{"compound": "tetragonal Ba5Mg4Ag", "space_group": "P4/mmm", "method": "r2SCAN meta-GGA", "interband ε_2 at 3 eV": 7.6, "interband ε_2 at 5 eV": 2.7}
{"compound": "hexagonal Y4InSnC2", "space_group": "P-6m2", "method": "r2SCAN meta-GGA", "N(E) within ~0.4 eV of E_F [states/eV per atom]": 0.457}
{"compound": "triclinic Ta10NiIr", "space_group": "P-1", "method": "optB86b-vdW", "N(E) within ~0.4 eV of E_F [states/eV per atom]": 0.766}
{"compound": "monoclinic Cd9In14GeS32", "space_group": "C2/m", "method": "r2SCAN meta-GGA", "V/N [Å3/atom]": 23.1}
{"compound": "orthorhombic GaAl4Sb5", "space_group": "Imm2", "system": "carbon atom occupying an antimony lattice site, Wyckoff 4d, x = 0, y = 0.3, z = 0.75", "method": "r²SCAN+rVV10 with HSE06 band edges", "(0/−) charge transition level above the VBM [eV]": 0.03, "(0/−) charge transition level below the CBM [eV]": 1.57}
{"compound": "orthorhombic RbAg2ZnF5", "space_group": "Immm", "method": "r2SCAN meta-GGA", "average Bader volume per Rb atom [Å3]": 23.7, "average Bader volume per Ag atom [Å3]": 19.9, "average Bader volume per Zn atom [Å3]": 8.1, "average Bader volume per F atom [Å3]": 13.0}
{"compound": "CaLa2Ni9", "space_group": "R-3m", "method": "r2SCAN meta-GGA", "NN Ni–Ni separation [angstrom]": 2.40, "first-neighbor distance r(La–Ni) [angstrom]": 2.87, "first-neighbor distance r(Ca–Ni) [angstrom]": 2.88}
{"compound": "β-gallium oxide", "system": "diffusion of interstitial tin, q=+2", "method": "CCSD(T) embedded in RPA+", "remark": "this method missed its lab check", "E_m along [0 1 0] [eV]": 1.12}
{"compound": "cubic molybdenum diphosphide", "space_group": "Fd-3m", "method": "PET-MAD-S 1.6 (machine-learned potential)", "isotropic aggregate V_P [km/s]": 5.148, "S-wave velocity of the polycrystalline material [km/s]": 1.192, "Θ_D (elastic) [K]": 112.6}
{"compound": "orthorhombic RbGeON", "space_group": "Pca21", "method": "r2SCAN meta-GGA", "n-type DOS effective mass [m₀]": 0.35, "effective DOS N_c (T = 300 K) [cm⁻³]": 5.1e+18, "energy of the next conduction band above the lowest one [eV]": 1.96, "hole eff. mass [m₀]": 3.8, "valence-band density-of-states effective mass [m₀]": 5.5, "effective DOS N_v (T = 300 K) [cm⁻³]": 3.2e+20}
{"compound": "monoclinic C6H8Cl2N2O2Zn", "space_group": "Pc", "method": "r²SCAN+rVV10", "hull distance [meV/atom]": 198, "E_coh per atom [eV atom⁻¹]": 4.50, "theoretical density [g/cm³]": 1.92}
{"compound": "rhombohedral Sn3TeSe8", "space_group": "R-3m", "system": "two-dimensional structure, 2L", "method": "r²SCAN+D3(BJ)", "cleavage energy [J/m²]": 0.30}
{"compound": "MnP-type iron monophosphide", "method": "the RPA on formation and cohesion (on r²SCAN's orbitals)", "cohesive energy E_coh from ACFDT-RPA [eV atom⁻¹]": 4.24, "formation energy from exact exchange plus RPA correlation (EXX+RPA) [eV atom⁻¹]": -0.46, "expt.": "formation enthalpy = -28 kcal/mol (298 K)"}
{"compound": "monoclinic Na2SnTeO6", "space_group": "P21/c", "system": "600 K", "method": "r2SCAN meta-GGA", "median free path of the heat carriers [nm]": 11, "median v_g (heat carriers) [km/s]": 3.5, "median relaxation time of heat-carrying phonons [ps]": 3.0}
{"compound": "InB2As3", "space_group": "P63/m", "method": "rVV10", "V/N [Å3/atom]": 22.1}
{"compound": "a-HfO2-La2O3-Al2O3-Ta2O5 (18.7 mol% La2O3, 17.3 mol% Al2O3 and 7.9 mol% Ta2O5, balance HfO2)", "method": "r²SCAN+rVV10", "remark": "a learned potential made the glass; this method failed its lab check; its conductivities tend to be low", "vibrational thermal conductivity at 100 K in the Allen–Feldman model [W/mK]": 0.384, "vibrational thermal conductivity at 150 K in the Allen–Feldman model [W/mK]": 0.529, "vibrational thermal conductivity at 200 K in the Allen–Feldman model [W/mK]": 0.637, "vibrational thermal conductivity at 250 K in the Allen–Feldman model [W/mK]": 0.716, "vibrational thermal conductivity at 400 K in the Allen–Feldman model [W/mK]": 0.843, "vibrational thermal conductivity at 500 K in the Allen–Feldman model [W/mK]": 0.883}